CuMo2Cl7 in P21/m by r²SCAN -> cell volume V 526.6 Å³, number of atoms in the cell 20
Zr5Al2C3 in R-3m by SCAN -> volume of the conventional unit cell (hexagonal axes) 494.8 Å³, number of atoms in the cell 30
KTl3Br4 in Cmmm by r²SCAN+rVV10 -> unit cell volume 572.2 Å³, number of formula units Z 2
Na3MnF6 in P-1 by r²SCAN+U -> cell volume 246.4 Å³, number of formula units Z 2
HfTiMoZn in P4mm by GGA-PBEsol -> unit cell volume 66.05 Å³, number of atoms in the cell 4, volume per atom 16.51 Å³
CsCl-type CsI in Pm-3m by DFT-LDA -> volume of the unit cell 85.60 Å³, number of atoms in the cell 2
SnSiGeC in Pmm2 by MACE-MPA-0 (machine-learned potential) -> conventional cell volume (Z = 1) 72.53 Å³, volume per atom 18.13 Å³
Ra2BaWO6 in Fm-3m by r²SCAN -> cell volume V 709.2 Å³, number of atoms in the cell 40
ZrCrN2 in P-3m1 by GGA-PBEsol (remark: not the ground state) -> conventional cell volume 41.63 Å³, number of formula units Z 1
Ba4Pd in Pm-3m by MS-B86bl -> unit cell volume 274.0 Å³, number of formula units Z 1, volume per atom 54.79 Å³
MnGaSi in I4/mmm by HSE12s -> conventional cell volume (Z = 4) 156.5 Å³
V2MoS8 in Cmm2 by rev-vdW-DF2 -> volume of the conventional unit cell (Z = 2) 565.5 Å³
CoNiVSi3 in I212121 by GGA-PBEsol -> unit cell volume (24 atoms) 309.5 Å³
Hf2TiSe4Te2 in P3m1 by rVV10 -> cell volume V (Z = 1) 239.5 Å³
C2N2Te in Cmce by MACE-MPA-0+D3(BJ) (machine-learned potential) (remark: doubtful: it relaxed to a cell whose proportions differ from the given one's by over 8%) -> unit-cell volume (Z = 8) 985.8 Å³
In3As2Sb in I-4m2 by AM05 -> unit cell volume 366.8 Å³, number of formula units Z 2
SrRh2S6 in P-31m by r²SCAN -> unit cell volume (Z = 1) 180.0 Å³
Y5C in C2/m by GGA-PBEsol -> volume of the conventional unit cell 321.5 Å³, number of atoms in the cell 12
Ba3SrZn4In4 in Pm by PET-OMAD-S (machine-learned potential) -> conventional cell volume (12 atoms) 327.8 Å³, volume per atom 27.32 Å³
Pb3CdSn2Se6 in Cmmm by GGA-PBEsol -> unit cell volume (24 atoms) 643.0 Å³
Cd2HgSeTe2 in Cm by HSE -> cell volume 397.9 Å³, number of atoms in the cell 12
LiCd3InS5 in Pm by r²SCAN+rVV10 -> volume of the unit cell 478.4 Å³, number of atoms in the cell 20
Mo5Al2 in R-3m by SevenNet-0 (machine-learned potential) -> conventional cell volume (hexagonal axes, 21 atoms) 328.4 Å³, volume per atom 15.64 Å³
Ba8P5Se in I-4 by r²SCAN+rVV10 -> unit cell volume 926.0 Å³, number of formula units Z 2
C6H2B2Cl2Se4 in P-1 by r²SCAN+D3(BJ) -> unit-cell volume 306.0 Å³, number of atoms in the cell 16
LaAlTiO5 in C2/c by GGA-PBEsol -> volume of the conventional unit cell 396.9 Å³, number of atoms in the cell 32
Ti4Se3Te5 in Cm by rev-vdW-DF2 -> unit cell volume 599.4 Å³, number of formula units Z 2
SrLi4P2 in Cmmm by r²SCAN+D3(BJ) -> unit-cell volume (Z = 2) 259.2 Å³
AgNiI4 in C2 by GGA-PBEsol -> unit-cell volume (Z = 2) 402.5 Å³, volume per atom 33.54 Å³
anatase TiO2 in I41/amd by PBEsol+U -> unit cell volume (Z = 4) 139.5 Å³, volume per atom 11.63 Å³
LiCaYMgS4 in P2/m by r²SCAN+rVV10 -> cell volume V 160.9 Å³, number of atoms in the cell 8
CsRbLi2Se2 in P4mm by PBE0 -> unit cell volume 168.2 Å³, number of formula units Z 1